Ca2ScSbO6 (P21/c, no. 14), iron-for-scandium substitution by r2SCAN with HSE06 band edges (remark: further charges may be stable) → transition level above valence band (-1/-3) 5.24 eV, transition level below conduction band (-1/-3) 0.54 eV
AgBS2 (11-1) surface (C2/c, no. 15), S termination above Ag, from the bulk band edges by r2SCAN+rVV10 → surface ionization energy 6.3 eV
GdVO2(SeO3)2 (P21/m, no. 11) by r²SCAN → other spins edge below the valence band top 0.01 eV, other spins edge above the conduction band bottom 0.00 eV
Li3RuH7 (P42/mnm, no. 136) by r²SCAN → mean Bader charge (Li) 0.89 e, mean Bader charge (Ru) 0.24 e, mean Bader charge (H) -0.42 e
Fe3Pd5 (110) surface (P4/mmm, no. 123), 3.8 Å thin film by PBEsol+SOC → surface energy 2.1 J/m2
NbWGe2Si2 (100) surface (C2/m, no. 12), 4.1 Å thin film by optB88-vdW → work function 4.6 eV
SrLa2ZrO6 (R3), at 300 K by r²SCAN → lattice thermal conductivity within one 100 nm grain (a) 3.0 W/(m K), lattice thermal conductivity within one 100 nm grain (b) 3.0 W/(m K), lattice thermal conductivity within one 100 nm grain (c) 2.2 W/(m K)
CaLaAl3O7 (P21, no. 4) by r²SCAN → field gradient Vzz (Ca) -3.46 ×10²¹ V/m², field gradient's asymmetry (Ca) 0.48, quadrupole coupling size (Ca) 3.41 MHz, highest NQR line (Ca) 0.714 MHz, field gradient Vzz (La) -17.3 ×10²¹ V/m², field gradient's asymmetry (La) 0.31
MgCdSi2As4 (I-4, no. 82) by r²SCAN → band gap's slope at 300 K (by vibrations at a fixed lattice) -0.37 meV/K, band gap's zero point shift (by vibrations at a fixed lattice) -63 meV, band gap's shift at 300 K (by vibrations at a fixed lattice) -139 meV
molybdic anhydride (MoO3) (R3c, no. 161) by r²SCAN → mean phonon frequency (Mo) 279 cm-1, mean phonon frequency (O) 451 cm-1
Hf4Zn2In5 (P2/m) by r²SCAN → mean Bader basin volume (Hf) 17.4 Å³, mean Bader basin volume (Zn) 17.5 Å³, mean Bader basin volume (In) 23.9 Å³
La5CoAu2 (Pbam, no. 55) by r²SCAN → interband ε2 (0.5 eV) 88, interband ε2 (0.75 eV) 50, interband ε2 (1 eV) 35, interband ε2 (1.25 eV) 30, interband ε2 (1.5 eV) 27, interband ε2 (2 eV) 20